DFT results

When Mg3MoP4 (Pmn21) is calculated with GGA-PBEsol, the conduction-band effective mass is 1.02 m_e.

We ran r²SCAN+rVV10 with HSE06 band edges on a Pt (111) contact on Ca3VN3 (010) (remark: this method failed a lab check: a barrier's change between two metals on one substrate) and found that its φBn is 1.30 eV and its φBp is 0.610 eV.

When Ba2GeO10Si3 (001) (P2_1) is calculated with band alignment in G0W0 (on r²SCAN's bands) (remark: from the mean of two faces 1.9 eV apart; a learned potential puts a cut that couldn't be used 0.61 J/m² lower), the G0W0 ionization potential of the most stable surface is 8.61 eV and the EA (G0W0, most stable surface) is 1.07 eV.

When N4NbY2Zr (P2/m) is calculated with r²SCAN, the daylight transmittance of a 10 nm film is 64 %, the bandwidth of hyperbolic dispersion is 0.00 eV and the avg. Im ε_inter for λ from 800 to 2500 nm is 22.

We ran r²SCAN on Ga3GePd4Y2 (P-4m2) (remark: metallic, and in good metals electrons carry most of the heat) and found that its Pugh's ductility index (B/G) is 3.83, its speed of longitudinal sound waves is 4.45 km s⁻¹, its shear-wave speed cs is 1.96 km s⁻¹, its average elastic wave velocity vm is 2.21 km s⁻¹, its characteristic Debye temperature Θ is 250 K and its minimum lattice thermal conductivity κ_min is 0.67 W/mK.

We ran rev-vdW-DF2 on O4Sn3 (P2_1/c) (-1.5% biaxial strain in the (100) plane) and found that its E(ε) − E(0) is 3.855 meV atom⁻¹ and its average in-plane stress (tensile positive) is -2.248 GPa.

We ran r²SCAN+rVV10 on a-(SnO2)0.833(SiO2)0.125(Al2O3)0.042 (remark: a learned potential made the glass) and found that its average Born effective charge of Al is 3.02 e, its average Born effective charge of O is -2.01 e, its average Born effective charge of Si is 3.41 e and its average Born effective charge of Sn is 4.12 e.

When Al4NP3 (Amm2) is calculated with MACE-MPA-0 (machine-learned potential), the frequency of the lowest Γ-point optical mode (negative values denote imaginary frequencies) is 111.0 cm^-1.